First-principles data

With r2SCAN, we obtain for Ti5VPt2 [P-4m2] a states at the Fermi level of 0.79 per eV per atom.

Calculations on InVI₂F [P4/mmm, no. 123] with r2SCAN+U+rVV10 yield a mean electron mass of 0.22 m_e.

With r2SCAN+rVV10, we obtain for rhombohedral RhF₃(011̄2) on top of hexagonal ZnO(101̄0) a work of separation of 1.38 J/m², a shortest distance across of 1.92 Å and an interface dipole of 2.11 eV.

With r2SCAN, we obtain for SrPd4Al6 [P-6m2] an interband ε2 (0.5 eV) of 97, an interband ε2 (0.75 eV) of 79, an interband ε2 (1 eV) of 51, an interband ε2 (1.25 eV) of 31, an interband ε2 (1.5 eV) of 20 and an interband ε2 (2 eV) of 12.

With rev-vdW-DF2, we obtain for CoTeBr [P3m1, no. 156] an elastic constant C33 of 27.13 GPa, an elastic constant C44 of 6.72 GPa and a Poisson's ratio (Hill average) of 0.289.

Calculations on a P-for-Si substitution (P_Si) in ordered ZnSiSb₀.₅As₁.₅ [C2, no. 5] with r2SCAN with HSE06 band edges yield an emission width at 300 K (hole capture at charge 0) of 0.24 eV.

With r2SCAN, we obtain for YScIn2O6 [R3] an energy above hull of 58 meV/atom, a cohesive energy of 5.80 eV/atom and a density of 5.89 g/cm³.

With PBEsol+DMFT, we obtain for MoMnAs [P-43m] a largest lasting moment of a d shell in the paramagnet of 0.168 μB, a largest instantaneous moment of a d shell of 1.936 μB and a mass enhancement of the quasiparticles of 1.228.

Calculations on Pd₂Pt₆Zn [P4₂/mnm, no. 136] with r2SCAN yield a resistivity times mean free path along worst axis of 11.4 ×10⁻¹⁶ Ω m².

With HSE06, we obtain for Ca2Ir4InGe3 [P-4m2] an energy of formation of -0.64 eV/atom.

With HSE06, we obtain for Ni substituting for Mn in CsMnF4 [P4/n] (1 in 4) a calculated widest gap near the Fermi level of 2.898 eV, a calculated gap between filled and empty levels of 2.898 eV, a net spin moment of the cell of 13 μB and a largest spin moment on one atom of 3.439 μB.

With r2SCAN, we obtain for CALYO (CaYAlO₄) [I4mm, no. 107] an electron mass (in the ab plane) of 0.55 m_e and an electron mass (along c) of 0.75 m_e.

Calculations on LaGaSn [P3m1] with r2SCAN yield an elastic constant (C11) of 129 GPa, an elastic constant (C12) of 36.0 GPa, an elastic constant (C13) of 39.6 GPa, an elastic constant (C33) of 77.8 GPa, an elastic constant (C44) of 50.1 GPa and an elastic constant (C14) of -17.5 GPa.

Calculations on AcNiSi₃ [I4mm, no. 107] with r2SCAN yield a field gradient Vzz (Ac) of 7.75 ×10²¹ V/m², a field gradient's asymmetry (Ac) of 0.00, a field gradient Vzz (Ni) of -0.80 ×10²¹ V/m², a field gradient's asymmetry (Ni) of 0.00, a quadrupole coupling size (Ni) of 3.12 MHz and a highest NQR line (Ni) of 1.56 MHz.

With r2SCAN, we obtain for C14 Laves phase NbFe2 [P63/mmc] a wavelength (dip in reflectance) of 390 nm and a reflectance (dip in reflectance) of 51 %.

With HSE06, we obtain for Sr₂Bi₂CuO₆ (Bi2201) [Cccm, no. 66] a sizes of the largest moments within atomic spheres (Cu) of 0.61 μB.

Calculations on AlPSe₄ [C2/c, no. 15] with r2SCAN+rVV10 yield a calculated least direct gap of 1.73 eV.

With r2SCAN, we obtain for BaHo₂PdO₅ [P4/mbm, no. 127] (calculated at 300 K) a lattice thermal conductivity (a) of 2.8 W/(m K), a lattice thermal conductivity (b) of 2.8 W/(m K) and a lattice thermal conductivity (c) of 3.8 W/(m K).

With r2SCAN, we obtain for Ca₄MgIr [C2/c, no. 15] an energy of formation of -0.22 eV/atom.

Calculations on AgAuNiSn [P3m1, no. 156] with PBEsol+DMFT yield a largest lasting moment of a d shell in the paramagnet of 0.055 μB, a largest instantaneous moment of a d shell of 0.945 μB and a mass enhancement of the quasiparticles of 1.208.

With r2SCAN, we obtain for CsSbO(OH)4 [P-1] an elastic constant (C45) of 0.8 GPa, an elastic constant (C46) of -1.0 GPa and an elastic constant (C56) of 2.1 GPa.

Calculations on Sr₂CaMoO₆ [Pmmn, no. 59] with r2SCAN yield a powder d of 0.00 pm/V and a largest d with pump and harmonic polarised alike of 0.00 pm/V.

Calculations on Ca2RhCuSn4 [Amm2] with r2SCAN yield an absorption of a small sphere in water (400 to 700 nm) of 15 μm²/μm³ and an absorption of a small sphere in water (700 to 1350 nm) of 6.7 μm²/μm³.

With HSE06, we obtain for KScS₂ [P6₃/mmc, no. 194] a calculated band gap of 2.85 eV.